First-principles data

## BaTi(AsO4)2 (space group P-3)
r²SCAN results
cell volume per atom: 14.4 Å^3/atom

## hexagonal Sr(SH)Br (space group P63mc)
r²SCAN+rVV10 results
cell volume per atom: 25.9 Å^3/atom